1. a-Si₀.₇₄Y₀.₂₆O₀.₆₁N₀.₈₄: r²SCAN+rVV10 (remark: a learned potential made the glass) density 3.53 g/cm³
2. Nd(IO3)3 (P21/c), N on O's site, site 4e at 0.36 0.09 0.95, in equilibrium with the phases into which the crystal would decompose: r²SCAN with HSE06 band edges (remark: further charges may be stable) formation energy with Fermi level at valence band top (charge +3) -0.15 eV, formation energy with Fermi level at valence band top (charge +2) 1.79 eV, formation energy with Fermi level at valence band top (charge +1) 3.48 eV, formation energy with Fermi level at valence band top (charge 0) 5.31 eV, formation energy with Fermi level at valence band top (charge -1) 7.35 eV
3. Hf₃P₂ (Pnma, no. 62): r²SCAN bulk modulus 159 GPa
4. NaPbAuS₂ (P2/c, no. 13): r²SCAN+rVV10 energy above hull 38 meV/atom, cohesive energy 3.52 eV/atom, density 6.68 g/cm³, formation energy with spin-orbit coupling -0.625 eV/atom
5. W₂CoNi (C2/m, no. 12), (010) surface plane, 8.3 Å thick: HISS work function 3.8 eV
6. CdSrMgMoO6 (F-43m): GGA-PBEsol volume 12 Å³/atom
7. a-Si₀.₇₂Y₀.₂₈O₀.₅₇N₀.₈₆: r²SCAN (remark: a learned potential made the glass) static dielectric constant 11.721
8. indium(III) bromide (C2/m, no. 12): r²SCAN+rVV10 and r²SCAN strongest infrared line 162 cm-1, strongest infrared line's intensity 124 km/mol, total infrared intensity 424 km/mol, highest polar longitudinal frequency 225 cm-1
9. zinc-blende SiGe (F4̄3m, no. 216), arsenic on the silicon site paired with a missing silicon atom (As_{Si}–v_{Si}), ordered arrangement of the alloy atoms: HSE06 (remark: As_Si–v_Si(+1) can rearrange into a lower defect; As_Si–v_Si(0) can rearrange into a lower defect) transition level above valence band (+1/0) 0.11 eV, transition level below conduction band (+1/0) 0.99 eV
10. Ba3MoO6 (C2/m), electrons: HSE06+SOC Seebeck coefficient at 600 K (doping 1e+18 per cm³) -636 μV/K, Seebeck coefficient at 600 K (doping 1e+19 per cm³) -439 μV/K, Seebeck coefficient at 600 K (doping 1e+20 per cm³) -255 μV/K, Seebeck coefficient at 600 K (doping 1e+21 per cm³) -109 μV/K
11. Chevrel phase HoMo₆S₈: r²SCAN field gradient Vzz (Mo) 3.73 ×10²¹ V/m², field gradient's asymmetry (Mo) 0.74, quadrupole coupling size (Mo) 1.99 MHz, highest NQR line (Mo) 0.548 MHz
12. Ba₄PoTe₃ (Pm3̄m, no. 221), +2.4% biaxial strain parallel to (001): r²SCAN+D4 static dielectric constant 13